First-principles data

| crystal | symmetry | system | theory | ω at 50% κph accumulation [1/cm] | ω at 90% κph accumulation [1/cm] |
|---|---|---|---|---|---|
| Mg6MnS8 | Fm-3m | at 600 K | r2SCAN meta-GGA | 82 | 235 |
| sulvanite-type copper vanadium selenide | - | at 300 kelvin | r2SCAN meta-GGA | 42 | 68 |
| Ca2Al2Se5 | P-3m1 | at 300 kelvin | r²SCAN+rVV10 | 60 | 115 |
| CeAgGe | P63mc | at 600 kelvin | r2SCAN meta-GGA | 41 | 102 |
| beta-BaV2(P2O7)2 | - | at 300 kelvin | r²SCAN+U | 71 | 278 |
| AgInSnTe4 | I-4 | at 300 kelvin | r²SCAN+rVV10 | 26 | 45 |
| CsSmSiS4 | P212121 | at 600 kelvin | r²SCAN+rVV10 | 35 | 150 |
| Y3C4 | P4/mnc | at 600 K | r2SCAN meta-GGA | 61 | 167 |